Calculated properties

1. BaCl4Zn in Pnna, no. 52: derived from AMSET without the carriers' screening of phonons (r2SCAN's bands fitted to HSE06's, with spin-orbit coupling), and from the phonons' Boltzmann equation (r2SCAN+rVV10) peak figure of merit with holes at 600 K for the lattice scaled from 300 K 0.051
2. As2BaSi in I-42d, no. 122, temperature: 300: derived from AMSET without the carriers' screening of phonons (r2SCAN's bands fitted to HSE06's, with spin-orbit coupling), and from the phonons' Boltzmann equation (r2SCAN+rVV10) peak figure of merit with holes at 600 K for the lattice scaled from 300 K 0.32